Simulation summary

FeNi$_9$Si$_2$ (#123)
functional: r2SCAN
volume of the unit cell (Z = 1): 126.8 Å³